DFT results

Q: What does r2SCAN give for Cu2HgO3 (Pmmn)?
A: The formation energy relative to the convex hull is 84 meV per atom, the cohesive energy (E_coh) is 3.36 eV per atom, the N(EF) is 0.013 per eV per atom, the bare Sommerfeld coefficient is 0.18 mJ/(mol K²), the D_calc is 8.32 g/cm3 and the ΔEf with SOC is -0.562 eV per atom.

Q: What does PBEsol+DMFT give for MoGe2 (P6_222)?
A: The electronic specific-heat coefficient γ is 0.960 mJ/(mol K²).

Q: What does PBEsol+DMFT give for WFe2Ni (P4/mmm) (-0.8% biaxial strain in the (001) plane)?
A: The electronic specific-heat coefficient γ is 16.740 mJ/(mol K²).

Task: estimate the r2SCAN result for Ti5Si3N (P6_3/mcm).
Answer: formation energy relative to the convex hull 0.0 meV per atom, cohesive energy (E_coh) 5.79 eV per atom, N(EF) 0.43 per eV per atom, bare Sommerfeld coefficient 9.18 mJ/(mol K²) and D_calc 4.59 g/cm3

Q: What does r2SCAN+rVV10 give for non-crystalline Al0.75Hf0.1Zr0.1La0.05O1.6 (remark: a learned potential made the glass)?
A: The vibrational entropy at 300 K is 1.83 k_B per atom and the E_ZPE is 83.8 meV per atom.

Q: What does r2SCAN give for Al5Ge (Cmmm)?
A: The formation energy relative to the convex hull is 105 meV per atom, the cohesive energy (E_coh) is 3.54 eV per atom, the N(EF) is 0.37 per eV per atom, the bare Sommerfeld coefficient is 5.16 mJ/(mol K²) and the D_calc is 3.54 g/cm3.

In the lab, ZrO2 (P42/nmc) shows a linear thermal expansion coefficient of 10 10⁻⁶/K (tetragonal (Y-TZP), ceramic, yttria-stabilised), a linear thermal expansion coefficient of 10.5 10⁻⁶/K (tetragonal, 273 to 1273 K), a linear thermal expansion coefficient of 11.4 10⁻⁶/K (tetragonal, along c, yttria-stabilised) and a heat capacity of 51.6 J/(mol K) (tetragonal, ceramic, 298 K).
Task: estimate the PET-OMAD-S (machine-learned potential) result for ZrO2 (P42/nmc).
Answer: min. optical phonon freq. at Γ (imag. as negative) 119.5 cm⁻¹, linear CTE α_avg (300 K) 10.38 ×10⁻⁶ K⁻¹, α⊥c(300 K) 8.654 ×10⁻⁶ K⁻¹, c-axis coefficient of thermal expansion (CTE) at 300 K 13.82 ×10⁻⁶ K⁻¹, mean Gruneisen parameter ⟨γ⟩ (300 K) 1.932 and heat capacity at constant pressure (300 K) 58.29 J/(mol K)

Q: What does r2SCAN give for Ni8Si2P (Immm)?
A: The formation energy relative to the convex hull is 91 meV per atom, the cohesive energy (E_coh) is 4.92 eV per atom, the N(EF) is 0.47 per eV per atom, the bare Sommerfeld coefficient is 12.2 mJ/(mol K²) and the D_calc is 7.81 g/cm3.

Task: estimate the r2SCAN, quasi-harmonic to first order, at constant pressure, with the electrons' part, if any result for Cu2ScO4 (C2/c).
Answer: heat capacity at constant pressure at 300 K (r2SCAN) 134.4 J/(mol K)

Q: What does r2SCAN give for ordered Ga0.2Al0.8Sb (I-4m2)?
A: The min. optical phonon freq. at Γ (imag. as negative) is 51.35 cm⁻¹, the linear CTE α_avg (300 K) is 4.411 ×10⁻⁶ K⁻¹, the mean Gruneisen parameter ⟨γ⟩ (300 K) is 0.566, the heat capacity at constant pressure (300 K) is 45.90 J/(mol K) and the entropy S at T = 298.15 K is 68.02 J/(mol K).

Q: What does r2SCAN give for Ca2ZrPt4Ga3 (P-4m2)?
A: The formation energy relative to the convex hull is 57 meV per atom, the cohesive energy (E_coh) is 5.08 eV per atom, the N(EF) is 0.51 per eV per atom, the bare Sommerfeld coefficient is 12.0 mJ/(mol K²), the D_calc is 9.95 g/cm3 and the ΔEf with SOC is -0.957 eV per atom.

Q: What does PET-OMAD-S (machine-learned potential) give for hexagonal Li3P (P6_3/mmc)?
A: The entropy S at T = 298.15 K is 78.96 J/(mol K).

Task: estimate the r2SCAN result for Au-doped Ni3Al (Au on 6/15 Ni sites).
Answer: relative volume change upon formation from the pure elements -6.04 %, formation enthalpy -0.3331 eV/atom and signed distance to the convex hull of competing phases (negative if stable) 0.0449 eV/atom

Q: What does r2SCAN+rVV10 give for Cs3EuP2S8 (P2_1)?
A: The formation energy relative to the convex hull is 0.0 meV per atom, the cohesive energy (E_coh) is 3.83 eV per atom, the N(EF) is 0.38 per eV per atom, the bare Sommerfeld coefficient is 12.6 mJ/(mol K²) and the D_calc is 3.61 g/cm3.

Task: estimate the r2SCAN result for Y4CuSeS2 (P2/m).
Answer: formation energy relative to the convex hull 43 meV per atom, cohesive energy (E_coh) 5.28 eV per atom, N(EF) 0.60 per eV per atom, bare Sommerfeld coefficient 11.36 mJ/(mol K²) and D_calc 5.21 g/cm3

Task: estimate the r2SCAN+rVV10 result for non-crystalline Ge26Se24Te50 (remark: a learned potential made the glass).
Answer: vibrational entropy at 300 K 5.45 k_B per atom and E_ZPE 22.6 meV per atom

Q: What does r2SCAN+rVV10 give for CoPd2Se6 (C2/m)?
A: The formation energy relative to the convex hull is 52 meV per atom, the cohesive energy (E_coh) is 3.63 eV per atom, the N(EF) is 0.27 per eV per atom, the bare Sommerfeld coefficient is 5.67 mJ/(mol K²) and the D_calc is 6.62 g/cm3.

Q: What does r2SCAN give for NiRhCu6 (P4/mmm)?
A: The formation energy relative to the convex hull is 43 meV per atom, the cohesive energy (E_coh) is 4.14 eV per atom, the N(EF) is 0.69 per eV per atom, the bare Sommerfeld coefficient is 13.04 mJ/(mol K²) and the D_calc is 9.68 g/cm3.

Task: estimate the r2SCAN result for MgRhIn4 (I4/mcm).
Answer: formation energy relative to the convex hull 10 meV per atom, cohesive energy (E_coh) 3.09 eV per atom, N(EF) 0.43 per eV per atom, bare Sommerfeld coefficient 6.06 mJ/(mol K²) and D_calc 7.50 g/cm3

Task: estimate the r2SCAN result for PuRuGaH2 (Cmcm).
Answer: formation energy relative to the convex hull 0.0 meV per atom, cohesive energy (E_coh) 3.93 eV per atom, N(EF) 0.51 per eV per atom, bare Sommerfeld coefficient 6.00 mJ/(mol K²), D_calc 11.11 g/cm3 and ΔEf with SOC -0.519 eV per atom

Q: What does r2SCAN give for FeCoNiGa (F-43m)?
A: The formation energy relative to the convex hull is 54 meV per atom, the cohesive energy (E_coh) is 4.48 eV per atom, the N(EF) is 0.45 per eV per atom, the bare Sommerfeld coefficient is 4.24 mJ/(mol K²) and the D_calc is 8.60 g/cm3.

Q: What does PBEsol+DMFT give for TiPtS2Te2 (P3m1)?
A: The electronic specific-heat coefficient γ is 15.588 mJ/(mol K²).

Q: What does PBEsol give for KCuTe (P6_3/mmc)?
A: The min. optical phonon freq. at Γ (imag. as negative) is 41.91 cm⁻¹, the linear CTE α_avg (300 K) is 22.64 ×10⁻⁶ K⁻¹, the α⊥c(300 K) is 10.53 ×10⁻⁶ K⁻¹, the c-axis coefficient of thermal expansion (CTE) at 300 K is 46.86 ×10⁻⁶ K⁻¹, the mean Gruneisen parameter ⟨γ⟩ (300 K) is 1.335 and the heat capacity at constant pressure (300 K) is 74.73 J/(mol K).

Task: estimate the r2SCAN result for YMgPd2 (P4/mmm).
Answer: formation energy relative to the convex hull 38 meV per atom, cohesive energy (E_coh) 4.29 eV per atom, N(EF) 0.34 per eV per atom, bare Sommerfeld coefficient 3.24 mJ/(mol K²) and D_calc 7.23 g/cm3

Task: estimate the r2SCAN+rVV10 result for Nd2(C3H2O6)3·6H2O (R32).
Answer: vibrational entropy at 50 K 69 J/(mol K), vibrational entropy at 100 K 201 J/(mol K), vibrational entropy at 200 K 461 J/(mol K), vibrational entropy at 298 K 684 J/(mol K), vibrational entropy at 600 K 1230 J/(mol K) and vibrational entropy at 1000 K 1744 J/(mol K)

Q: What does PBEsol+DMFT give for Zr3Pd2Ni2Bi2Sb2 (Pm)?
A: The electronic specific-heat coefficient γ is 12.42 mJ/(mol K²).

Task: estimate the PBEsol+DMFT result for the (001) CrCuAl surface (P4/nmm) (film 8.4 angstroms in thickness).
Answer: electronic specific-heat coefficient γ 5.901 mJ/(mol K²)

Task: estimate the r2SCAN result for Ca3Al2Ge3O12 (Ia-3d).
Answer: Cv(50 K) 26 J/(mol K), Cv(100 K) 114 J/(mol K), Cv(200 K) 268 J/(mol K), Cv(298 K) 358 J/(mol K), Cv(600 K) 454 J/(mol K) and Cv(1000 K) 482 J/(mol K)

Task: estimate the r2SCAN result for ScAgGa2 (Cmcm).
Answer: formation energy relative to the convex hull 60 meV per atom, cohesive energy (E_coh) 3.55 eV per atom, N(EF) 0.39 per eV per atom, bare Sommerfeld coefficient 3.68 mJ/(mol K²) and D_calc 6.83 g/cm3

Task: estimate the r2SCAN+rVV10 result for CaSb2Te4 (R-3m).
Answer: vibrational entropy at 50 K 58.1 J/(mol K), vibrational entropy at 100 K 142.8 J/(mol K), vibrational entropy at 200 K 252.0 J/(mol K), vibrational entropy at 298 K 319.2 J/(mol K), vibrational entropy at 600 K 439.6 J/(mol K) and vibrational entropy at 1000 K 528.5 J/(mol K)

Task: estimate the r2SCAN result for IrBiP (P2_1/c).
Answer: vibrational entropy at 50 K 9.3 J/(mol K), vibrational entropy at 100 K 31.2 J/(mol K), vibrational entropy at 200 K 67.8 J/(mol K), vibrational entropy at 298 K 93.6 J/(mol K), vibrational entropy at 600 K 143.4 J/(mol K) and vibrational entropy at 1000 K 180.9 J/(mol K)

Q: What does r2SCAN give for Ba3Sr9Al4O16F4 (P422)?
A: The vibrational entropy at 50 K is 65 J/(mol K), the vibrational entropy at 100 K is 245 J/(mol K), the vibrational entropy at 200 K is 598 J/(mol K), the vibrational entropy at 298 K is 871 J/(mol K), the vibrational entropy at 600 K is 1433 J/(mol K) and the vibrational entropy at 1000 K is 1876 J/(mol K).